When LaRhF6 (space group R-3) is calculated with DFT (PBEsol), the mass per unit volume is 4.230 g/cm3, the mean nearest-neighbor separation is 2.011 Å, the length of lattice vector a is 5.710 Å, the length of lattice vector c is 14.84 Å and the mean distance d_avg of the 6 nearest atoms from the La site is 2.314 Å. We ran DFT (r2SCAN) on MgSc3C (space group Cmmm) and found that its mass per unit volume is 2.862 g/cm3, its mean nearest-neighbor separation is 2.456 Å, its length of lattice vector a is 6.584 Å, its length of lattice vector b is 13.09 Å, its length of lattice vector c is 4.609 Å and its mean distance d_avg of the 6 nearest atoms from the C site is 2.293 Å. We ran hybrid DFT (HSE06) on Gd4SnSe3 (space group R-3m) and found that its mass per unit volume is 7.72 g/cm3 and its energy relative to the most stable decomposition products is 53 meV per atom. When ScInSe3 (space group P3m1) is calculated with r²SCAN+rVV10, the mass per unit volume is 4.94 g/cm3 and the energy of cohesion is 4.29 eV atom⁻¹. We ran r²SCANh on RbCu16Hg7Ge7PS32 (space group P-42m) and found that its mass per unit volume is 5.27 g/cm3 and its energy relative to the most stable decomposition products is 34 meV per atom. When a-Te79Si11Ge10 is calculated with a learned potential, the ρ_mass is 5.088 g/cm3, the number density (ρN) is 27.568 atoms/nm³ and the average coordination is 2.541. When Co0.75Y0.25 metallic glass is calculated with DFT (r2SCAN) (remark: a learned potential made the glass), the dens. is 7.07 g/cm3. We ran HSE06+D3 on HfSe2Br2 (space group C2/m) and found that its mass per unit volume is 5.911 g/cm3, its mean nearest-neighbor separation is 2.540 Å, its length of lattice vector a is 6.723 Å, its length of lattice vector b is 12.33 Å, its length of lattice vector c is 7.212 Å and its lattice angle β of the conventional cell is 111.2 deg.